TiSe2/TiS3 monolayer contact by r2SCAN+rVV10 -> unrelaxed W_sep 0.288 J m⁻², interface distance d 3.35 angstrom, work function Φ of the contact 5.52 eV, vacuum level shift on adding the 2D layer -0.0823 eV
monolayer SnS2 on TiS2 by r2SCAN+rVV10 -> unrelaxed W_sep 0.232 J m⁻², interface distance d 3.30 angstrom, work function Φ of the contact 5.91 eV, vacuum level shift on adding the 2D layer -0.129 eV
IrO2(110)/MoSSe monolayer (Se side down) contact by r2SCAN+rVV10 -> unrelaxed W_sep 0.439 J m⁻², interface distance d 2.44 angstrom, work function Φ of the contact 6.06 eV, vacuum level shift on adding the 2D layer 0.0883 eV
Co(10-10)/HfSe2 monolayer contact by r2SCAN+rVV10 -> unrelaxed W_sep 1.071 J m⁻², interface distance d 2.094 angstrom, work function Φ of the contact 4.838 eV, vacuum level shift on adding the 2D layer -0.028 eV